TaNa2RbSe4 (I-42m)
functional: r²SCAN+SOC
SOC-induced split-off energy of the valence band: 0.20 eV
VB spin splitting: 8 meV
k-linear spin-splitting coefficient of the valence band: 0.16 eV Å
spin-splitting energy ΔE (CB): 0.00 meV
CB spin-splitting coefficient α: 0.05 eV Å

CdCo2Se4 (Fd-3m)
functional: r²SCAN+SOC
SOC-induced split-off energy of the valence band: 0.46 eV
VB spin splitting: 0.00 meV
k-linear spin-splitting coefficient of the valence band: 0.00 eV Å
spin-splitting energy ΔE (CB): 0.00 meV
CB spin-splitting coefficient α: 0.00 eV Å

Ba3SeS2 (P-3m1)
functional: r²SCAN+SOC
SOC-induced split-off energy of the valence band: 0.26 eV
VB spin splitting: 0.00 meV
k-linear spin-splitting coefficient of the valence band: 0.00 eV Å
spin-splitting energy ΔE (CB): 0.00 meV
CB spin-splitting coefficient α: 0.00 eV Å